When the bismuth mercury fluoride BiHg₂F₇ [Cc] is calculated with r2SCAN, the net moment is 0.00 μB/formula unit.

When PtSeS [R3m] is calculated with vdW-DF-cx, the magnetic moment is 0.00 μB per formula unit.

When LaTh2 [I4/mmm] is calculated with r2SCAN, the total spin moment is 0.00 μB per formula unit.

We ran PBEsol on C49-titanium disilicide and found that its net moment per formula unit is 0.00 μB.

We ran B1WC on the copper iron iodide CuFeI₄ [I4̄] (remark: not the ground state) and found that its magnetic moment is 5.00 μB/formula unit.

When the silver mercury sulfide AgHgS [P2₁/c] is calculated with r2SCAN, the net magnetic moment is 0.00 μB/formula unit.

When Th₂Pd₂In intermetallic [P4/mbm] is calculated with r2SCAN, the magnetic moment is 0.00 μB per formula unit.

When Lu3Se2S2 [C2/m] is calculated with r2SCAN+rVV10, the net moment is 0.00 μB/formula unit.

We ran r2SCAN on the cobalt nickel arsenide CoNiAs₂ [Pmma] and found that its net magnetic moment is 0.00 μB per formula unit.

When NbGa₅ intermetallic [P4/mmm] is calculated with PBE, the magnetic moment is 0.00 μB/formula unit.

When the praseodymium zinc silicide Pr₂ZnSi [P4/mmm] is calculated with PBEsol (remark: another spin order may be lower), the magnetic moment is 4.51 μB per formula unit.

When MoGa₃Al intermetallic [R3̄m] is calculated with r2SCAN+rVV10, the total spin moment is 0.00 μB per formula unit.